Simulation summary

Compound & Functional & Valence offset (film less substrate) [eV] & Conduction offset (film less substrate) [eV] \\
\hline
Ag$_{3}$AsS$_{4}$(010)/TlInSe$_{2}$(100) stack & r2SCAN+rVV10 with HSE06 band edges & -0.277 & 0.363 \\